crystal & symmetry & theory & remark & result \\
\hline
palladium bismuth phosphide Pd6Bi2P & Fm-3m, no. 225 & DFT (r2SCAN) & - & formation enthalpy -0.3 eV/atom \\
strontium bismuth iron oxide SrBiFeO4 & P2_1/m, no. 11 & r2SCAN+U & has imaginary modes; without LO-TO splitting & top zone-centre optical mode 691 cm-1 \\